Calculated properties

Calculations on TlSmTe2 in R-3m with r2SCAN+rVV10 yield a root-mean-square displacement of thallium along the c axis at 298 K of 0.145 Å, an rms displacement of Tl perpendicular to c at 298 K of 0.152 Å, a root-mean-square displacement of samarium along the c axis at 298 K of 0.113 Å, an rms displacement of Sm perpendicular to c at 298 K of 0.094 Å, a root-mean-square displacement of tellurium along the c axis at 298 K of 0.106 Å and an rms displacement of Te perpendicular to c at 298 K of 0.101 Å.
Calculations on the silver scandium indium oxide Ag₂ScInO₄ in #164 with r2SCAN yield a root-mean-square displacement of silver along the c axis at 298 K of 0.072 Å, an rms displacement of Ag perpendicular to c at 298 K of 0.131 Å, a root-mean-square displacement of scandium along the c axis at 298 K of 0.090 Å, an rms displacement of Sc perpendicular to c at 298 K of 0.068 Å, a root-mean-square displacement of indium along the c axis at 298 K of 0.086 Å and an rms displacement of In perpendicular to c at 298 K of 0.068 Å.
With r2SCAN+rVV10, we obtain for Ca₂PI in #166 a root-mean-square displacement of calcium along the c axis at 298 K of 0.105 Å, an rms displacement of Ca perpendicular to c at 298 K of 0.102 Å, a root-mean-square displacement of phosphorus along the c axis at 298 K of 0.110 Å, an rms displacement of P perpendicular to c at 298 K of 0.090 Å, a root-mean-square displacement of iodine along the c axis at 298 K of 0.112 Å and an rms displacement of I perpendicular to c at 298 K of 0.122 Å.
Calculations on ordered BaTe₀.₇₅Se₀.₂₅ in #47 with r2SCAN+rVV10 yield a root-mean-square displacement of selenium atoms along a at 298 K of 0.112 Å, a b-axis RMS displacement of Se at 298 K of 0.126 Å and a root-mean-square displacement of selenium along the c axis at 298 K of 0.115 Å.
Calculations on the scandium zirconium nitride Sc₃ZrN₄ in #65 with r2SCAN yield a root-mean-square displacement of scandium atoms along a at 298 K of 0.054 Å, a b-axis RMS displacement of Sc at 298 K of 0.054 Å, a root-mean-square displacement of scandium along the c axis at 298 K of 0.055 Å, a root-mean-square displacement of zirconium atoms along a at 298 K of 0.050 Å, a b-axis RMS displacement of Zr at 298 K of 0.051 Å and a root-mean-square displacement of zirconium along the c axis at 298 K of 0.049 Å.
With r2SCAN+U, we obtain for ordered Sr₁.₅Ca₀.₅MnO₄ in #99 a root-mean-square displacement of strontium along the c axis at 298 K of 0.062 Å, an rms displacement of Sr perpendicular to c at 298 K of 0.070 Å, a root-mean-square displacement of calcium along the c axis at 298 K of 0.070 Å, an rms displacement of Ca perpendicular to c at 298 K of 0.099 Å, a root-mean-square displacement of manganese along the c axis at 298 K of 0.056 Å and an rms displacement of Mn perpendicular to c at 298 K of 0.049 Å.
Calculations on the copper cadmium gallium telluride CuCd₂GaTe₄ in #121 with r2SCAN+rVV10 yield a root-mean-square displacement of tellurium along the c axis at 298 K of 0.115 Å and an rms displacement of Te perpendicular to c at 298 K of 0.117 Å.
With r2SCAN, we obtain for the strontium palladium iridium oxide SrPdIrO₆ in #163 a root-mean-square displacement of strontium along the c axis at 298 K of 0.078 Å, an rms displacement of Sr perpendicular to c at 298 K of 0.094 Å, a root-mean-square displacement of palladium along the c axis at 298 K of 0.083 Å, an rms displacement of Pd perpendicular to c at 298 K of 0.062 Å, a root-mean-square displacement of iridium along the c axis at 298 K of 0.085 Å and an rms displacement of Ir perpendicular to c at 298 K of 0.061 Å.
Calculations on the magnesium titanium oxide MgTi₂O₅ in #15 with r2SCAN yield a root-mean-square displacement of magnesium atoms along a at 298 K of 0.080 Å, a b-axis RMS displacement of Mg at 298 K of 0.065 Å, a root-mean-square displacement of magnesium along the c axis at 298 K of 0.076 Å, a root-mean-square displacement of titanium atoms along a at 298 K of 0.062 Å, a b-axis RMS displacement of Ti at 298 K of 0.066 Å and a root-mean-square displacement of titanium along the c axis at 298 K of 0.067 Å.
With r2SCAN, we obtain for CaGeSeO₆ in #163 a root-mean-square displacement of calcium along the c axis at 298 K of 0.070 Å, an rms displacement of Ca perpendicular to c at 298 K of 0.084 Å, a root-mean-square displacement of germanium along the c axis at 298 K of 0.075 Å, an rms displacement of Ge perpendicular to c at 298 K of 0.056 Å, a root-mean-square displacement of selenium along the c axis at 298 K of 0.067 Å and an rms displacement of Se perpendicular to c at 298 K of 0.054 Å.
With r2SCAN, we obtain for ZrIr3B4 in P63/m a root-mean-square displacement of zirconium along the c axis at 298 K of 0.055 Å, an rms displacement of Zr perpendicular to c at 298 K of 0.054 Å, a root-mean-square displacement of iridium along the c axis at 298 K of 0.054 Å, an rms displacement of Ir perpendicular to c at 298 K of 0.055 Å, a root-mean-square displacement of boron along the c axis at 298 K of 0.075 Å and an rms displacement of B perpendicular to c at 298 K of 0.077 Å.
Calculations on the neodymium nickel gallium sulfide Nd₃NiGaS₇ in #173 with r2SCAN yield a root-mean-square displacement of sulfur along the c axis at 298 K of 0.092 Å and an rms displacement of S perpendicular to c at 298 K of 0.093 Å.
With r2SCAN, we obtain for LuNbO4 in P2/c a root-mean-square displacement of lutetium atoms along a at 298 K of 0.062 Å, a b-axis RMS displacement of Lu at 298 K of 0.065 Å, a root-mean-square displacement of lutetium along the c axis at 298 K of 0.063 Å, a root-mean-square displacement of niobium atoms along a at 298 K of 0.058 Å, a b-axis RMS displacement of Nb at 298 K of 0.062 Å and a root-mean-square displacement of niobium along the c axis at 298 K of 0.056 Å.
With r2SCAN, we obtain for the barium gallium oxide BaGa₂O₄ in #36 a root-mean-square displacement of barium atoms along a at 298 K of 0.086 Å, a b-axis RMS displacement of Ba at 298 K of 0.089 Å, a root-mean-square displacement of barium along the c axis at 298 K of 0.099 Å, a root-mean-square displacement of gallium atoms along a at 298 K of 0.082 Å, a b-axis RMS displacement of Ga at 298 K of 0.074 Å and a root-mean-square displacement of gallium along the c axis at 298 K of 0.077 Å.
With r2SCAN+rVV10, we obtain for SrCaMgAsP in #36 a root-mean-square displacement of strontium atoms along a at 298 K of 0.095 Å, a b-axis RMS displacement of Sr at 298 K of 0.096 Å, a root-mean-square displacement of strontium along the c axis at 298 K of 0.131 Å, a root-mean-square displacement of calcium atoms along a at 298 K of 0.094 Å, a b-axis RMS displacement of Ca at 298 K of 0.112 Å and a root-mean-square displacement of calcium along the c axis at 298 K of 0.090 Å.
With r2SCAN, we obtain for Cd₂OSe in #122 a root-mean-square displacement of cadmium along the c axis at 298 K of 0.127 Å, an rms displacement of Cd perpendicular to c at 298 K of 0.127 Å, a root-mean-square displacement of oxygen along the c axis at 298 K of 0.105 Å, an rms displacement of O perpendicular to c at 298 K of 0.107 Å, a root-mean-square displacement of selenium along the c axis at 298 K of 0.129 Å and an rms displacement of Se perpendicular to c at 298 K of 0.116 Å.
Calculations on the strontium silver vanadium oxide SrAg₂V₄O₁₂ in #125 with r2SCAN yield a root-mean-square displacement of oxygen along the c axis at 298 K of 0.118 Å and an rms displacement of O perpendicular to c at 298 K of 0.118 Å.
With r2SCAN, we obtain for Hf₈C₅N₃ in #166 a root-mean-square displacement of hafnium along the c axis at 298 K of 0.049 Å, an rms displacement of Hf perpendicular to c at 298 K of 0.049 Å, a root-mean-square displacement of carbon along the c axis at 298 K of 0.057 Å, an rms displacement of C perpendicular to c at 298 K of 0.057 Å, a root-mean-square displacement of nitrogen along the c axis at 298 K of 0.059 Å and an rms displacement of N perpendicular to c at 298 K of 0.061 Å.
With r2SCAN+rVV10, we obtain for Rb₂In₂As₂O in #12 a root-mean-square displacement of arsenic atoms along a at 298 K of 0.114 Å, a b-axis RMS displacement of As at 298 K of 0.102 Å, a root-mean-square displacement of arsenic along the c axis at 298 K of 0.112 Å, a root-mean-square displacement of oxygen atoms along a at 298 K of 0.093 Å, a b-axis RMS displacement of O at 298 K of 0.167 Å and a root-mean-square displacement of oxygen along the c axis at 298 K of 0.167 Å.
With r2SCAN, we obtain for the molybdenum carbide Mo₂C in #60 a root-mean-square displacement of molybdenum atoms along a at 298 K of 0.056 Å, a b-axis RMS displacement of Mo at 298 K of 0.057 Å, a root-mean-square displacement of molybdenum along the c axis at 298 K of 0.054 Å, a root-mean-square displacement of carbon atoms along a at 298 K of 0.067 Å, a b-axis RMS displacement of C at 298 K of 0.060 Å and a root-mean-square displacement of carbon along the c axis at 298 K of 0.060 Å.
With r2SCAN+U, we obtain for the neodymium iron oxide Nd₃FeO₆ in #36 a root-mean-square displacement of oxygen atoms along a at 298 K of 0.085 Å, a b-axis RMS displacement of O at 298 K of 0.082 Å and a root-mean-square displacement of oxygen along the c axis at 298 K of 0.080 Å.